{"compound": "ilmenite-type MgGeO3", "space_group": "R-3", "method": "HSE06+BSE", "BSE refractive index at 589 nm": 1.904, "experiment": "MgGeO3 (phase not stated): refractive index = 1.741 (at 589 nm, least principal value)"}
{"compound": "monoclinic silver bismuth sulfide", "space_group": "C2/c, no. 15", "method": "r²SCAN", "electron DOS effective mass [m₀]": 1.3, "effective DOS N_c (T = 300 K) [cm⁻³]": 3.7e+19, "energy offset of the second conduction band from the first [eV]": 0.00, "hole effective mass m_h* [m₀]": 0.62, "hole DOS effective mass [m₀]": 1.4, "effective density of states in the valence band at 300 K [cm⁻³]": 4.1e+19}
{"compound": "α-alumina", "space_group": "R-3c, no. 167", "system": "nearest-neighbor Zr_Al–C_O pair", "method": "r²SCAN", "remark": "C_O–Zr_Al(+4) may not be converged; the host may rearrange around C_O–Zr_Al(+4)", "ε(+4/+3) − E_v [eV]": 0.80}
{"compound": "monoclinic SbAs3Te6", "space_group": "P2_1/m, no. 11", "method": "HSE06", "V/N [Å^3/atom]": 32.2}
{"compound": "Nb2Rh3In2", "space_group": "R-3m", "method": "r²SCAN", "electron occupation of the 5p subshell per indium atom": 2.2, "occupied In 5p band center relative to the Fermi level [eV]": -3.48}
{"compound": "triclinic KTlS4", "space_group": "P1, no. 1", "method": "r2SCAN+rVV10 shifted to the HSE06 gap", "long-wavelength refractive index": 2.57, "electronic contribution to the dielectric constant": 6.61, "real part of the complex refractive index at 589 nm": 2.69, "birefringence Δn at long wavelengths": 0.508, "birefringence (λ = 589 nm)": 0.754, "lowest photon energy with direct absorption coefficient α_dir ≥ 1 μm⁻¹ [eV]": 1.26}
{"compound": "HgCu8", "space_group": "I4/mmm", "method": "WC", "theoretical electronic band gap [eV]": 0.00}
{"compound": "orthorhombic ScPd2Al4", "space_group": "Pnma, no. 62", "method": "r²SCAN", "g(E_F) [per eV per atom]": 0.40}
{"compound": "triclinic Sr6MnIn(BO3)6", "space_group": "P-1, no. 2", "method": "r2SCAN+U", "VBM offset between the two spin channels [eV]": 0.85, "conduction band edge splitting ΔE_c between spin channels [eV]": 1.99}
{"compound": "triclinic Li4MoO5", "space_group": "P-1, no. 2", "method": "r²SCAN", "theoretical minimum direct energy gap [eV]": 3.19}
{"compound": "monoclinic ordered Ga0.25Al0.75N", "space_group": "Cm, no. 8", "system": "V_N, Wyckoff position 2a (0.44, 0, 0.76)", "method": "DD-RSH-CAM", "ε(+3/+2) − E_v [eV]": 1.16, "E_c − ε(+3/+2) [eV]": 4.49, "ε(+2/+1) − E_v [eV]": 1.23, "E_c − ε(+2/+1) [eV]": 4.42, "ε(+1/0) − E_v [eV]": 4.53, "E_c − ε(+1/0) [eV]": 1.12}
{"compound": "MgCu2-type BaRh2", "method": "r²SCAN", "Raman shift of the strongest line [cm^-1]": 121}
{"compound": "tetragonal CeCu2Si2", "space_group": "I4/mmm, no. 139", "method": "r²SCAN", "unit-cell edge length a [angstrom]": 4.067, "lattice constant c [angstrom]": 9.750, "volumetric mass density [g/cm3]": 6.660, "⟨d_NN⟩ [angstrom]": 2.523, "min. internuclear distance [angstrom]": 2.364, "experiment": "a = 4.1, c = 9.924 Å (ThCr2Si2 type, powder, 300 K, X-ray diffraction)"}
{"compound": "tetragonal Ca2PdCu3Sb4", "space_group": "P-4m2, no. 115", "method": "r²SCAN", "ε″ (interband, 3 eV)": 14, "ε″ (interband, 5 eV)": 6.6}
{"compound": "Mg2NbN3", "space_group": "C2/m", "method": "r²SCAN", "energy separation between the two highest valence bands [eV]": 0.00}
{"compound": "KHC4O4F2", "space_group": "Pbcm", "method": "r2SCAN+rVV10", "formation energy relative to the convex hull [meV atom⁻¹]": 270, "cohesion energy [eV/atom]": 5.18, "volumetric mass density [g/cm3]": 2.26}